First-principles data

At the r2SCAN level, Fe3Pd12Au (P4/mmm, tetragonal) shows a Fe 3d PDOS at EF (states/eV/Fe atom) of 0.36, a Pd 4d PDOS at EF (states/eV/Pd atom) of 0.63 and an Au 5d PDOS at EF (states/eV/Au atom) of 0.21. According to r2SCAN, CoPt2Zn8 (Immm) has a Co 3d PDOS at EF (states/eV/Co atom) of 0.86, a Pt 5d PDOS at EF (states/eV/Pt atom) of 0.16 and a Zn 3d PDOS at EF (states/eV/Zn atom) of 0.007. According to r2SCAN, Ta6Al7 (R-3m) has a Ta 5d PDOS at EF (states/eV/Ta atom) of 1.05 and an Al 3p PDOS at EF (states/eV/Al atom) of 0.16. According to r2SCAN, Ca3In11 (Immm) has a Ca 3d PDOS at EF (states/eV/Ca atom) of 0.29, an In 5s PDOS at EF (states/eV/In atom) of 0.096 and an In 5p PDOS at EF (states/eV/In atom) of 0.25.